Co2Pt9 in I4/mmm / DFT (r2SCAN) / compression modulus 253 GPa
Li₈CoO₆ in P6₃cm, hexagonal / r2SCAN+U / electron band mass 41.00 m_0
Ca₃IrIn in Fmmm, orthorhombic / DFT (r2SCAN) / mean net atomic charge of Ca from Bader analysis 1.26 e / mean net atomic charge of Ir from Bader analysis -2.21 e / mean net atomic charge of In from Bader analysis -1.59 e
TiW7 in P4/mmm, (101) surface, ending in 2 W over 2 W and 2 W / DFT (r2SCAN) / WF 4.2 eV
LiSnAs in R3̄m, rhombohedral, ε_biax = -3% in the (101̄0) plane / DFT (PBEsol) / energy relative to the unstrained structure 10.50 meV/atom / average in-plane stress (tensile positive) -2.667 GPa
Ba₆PdPtIn in P312, trigonal / DFT (r2SCAN) / density of states at the Fermi level 0.61 per eV per atom
zinc-blende ZnTe, I-for-Te substitution (I_Te), at the defect's most favorable μ limit / r2SCAN+rVV10 with HSE06 band edges / formation energy ΔE_f with the Fermi level at the center of the bandgap 0.74 eV
In₂Ga₄Sn₃ in C2/m, monoclinic / DFT (r2SCAN) / real part of the dielectric function at 633 nm -39 / imaginary part of the relative permittivity at 633 nm 25
Y₆Pt₅Au in Cmmm, orthorhombic / DFT (r2SCAN) / optical reflectivity R at 450 nm 29 % / optical reflectivity R at 550 nm 46 % / optical reflectivity R at 633 nm 48 % / optical reflectivity R at 650 nm 48 %
Zn₃BeS₄ in I4̄2m, tetragonal / r2SCAN, harmonic / lowest optical phonon frequency ω_opt(Γ) in r2SCAN (< 0 if imaginary) 105 cm⁻¹ / highest zone-centre mode frequency from r²SCAN, neglecting LO–TO splitting 515 cm⁻¹ / lowest cell-doubling phonon frequency (r2SCAN, negative if imaginary) 78 cm⁻¹ / largest-magnitude imaginary frequency in the r2SCAN phonon spectrum (shown as negative, 0 if none) 0 cm⁻¹ / highest r2SCAN phonon frequency 551 cm⁻¹ / average phonon frequency (r2SCAN) 258 cm⁻¹
Ca₅GeBr₁₂ in C2/m, monoclinic / r2SCAN+rVV10 / average on-site force constant of Ca 85 N/m / average on-site force constant of Ge 61 N/m / average on-site force constant of Br 53 N/m
Hf₃TiAs₄ in P3m1, trigonal / DFT (r2SCAN) / interband imaginary permittivity ε″ at 0.5 eV 53 / interband imaginary permittivity ε″ at 0.75 eV 43 / interband imaginary permittivity ε″ at 1 eV 36 / interband imaginary permittivity ε″ at 1.25 eV 32 / interband imaginary permittivity ε″ at 1.5 eV 25 / interband imaginary permittivity ε″ at 2 eV 16
orthorhombic NiGe in Pnma, (110) surface, 8.7 Å film / BEEF-vdW / D(E) averaged from about 0.2 eV below to about 0.2 eV above E_F 0.458 states/eV per atom
Ba4Ta2O9 in P63/m, +1.2% uniaxial strain along [1-100] / LC-ωPBE / calculated min. direct gap 11.06 eV
Ca₁₄CdZnO₁₆ in P4/mmm, tetragonal / PBEsol, harmonic / lowest non-acoustic phonon frequency at Γ using the PBEsol functional (negative values denote imaginary modes) -149 cm⁻¹ / highest zone-centre vibrational frequency in PBEsol neglecting LO–TO splitting 485 cm⁻¹ / minimum phonon wavenumber over wave vectors that double the unit cell (DFT-PBEsol, negative when imaginary) -148 cm⁻¹ / PBEsol frequency of the most unstable phonon mode (negative, or 0 if no mode is unstable) -149 cm⁻¹ / maximum lattice vibrational frequency at the PBEsol level 552 cm⁻¹
AuIrS₂ in C2/c, monoclinic / DFT (r2SCAN) / electron DOS effective mass 0.63 m_0 / N_C (300 K) 1.2e+19 cm^-3 / E_CB2 − E_CB1 0.81 eV / m_h* 0.61 m_0 / valence-band density-of-states effective mass 1.7 m_0 / VB effective density of states at 300 K 5.4e+19 cm^-3
tetragonal Fe₂B(211) on a cubic La(100) substrate / r2SCAN+rVV10 / W_sep 3.18 J/m2 / shortest interatomic distance across the interface 2.75 Å / work function of Fe₂B minus that of La 1.95 eV
(NH₄)₂MnCl₆ in I4/m, tetragonal / r2SCAN+U+rVV10 / formation energy per atom -0.8 eV atom⁻¹
Cr2HfS4 in C2/m / DFT (r2SCAN) / frequency of the highest phonon mode 360 cm⁻¹ / phonon band center 212 cm⁻¹ / Θ_D from the first moment of the phonon DOS 407 K / largest gap in the vibrational density of states (VDOS) 11 cm⁻¹ / ZPE 39.4 meV/atom / constant-volume specific heat capacity at 298 K 0.386 kJ/(kg K)
NaCl-type LuN / optB88-vdW / formation energy per atom -2.0 eV atom⁻¹; vs experiment: formation enthalpy = -72.2 kcal/mol (NaCl type)
Zr3S5Te in P31m, sheet, 1 layer / HSE06+D3 / surface electron affinity (EA) 4.9 eV
orthorhombic YSi(010) on a trigonal MgCl₂(0001) substrate / r2SCAN+rVV10 (remark: this method failed a lab check: work of separation) / W_sep 0.24 J/m2
cubic Y2O3 in Ia-3, N on O's site / hybrid DFT (HSE06) (remark: shallow levels aren't counted) / highest stable charge state 4 e / lowest stable net charge -1 e
RbSb2F7 in P21/c / r2SCAN+rVV10 / calculated E_gap 4.8 eV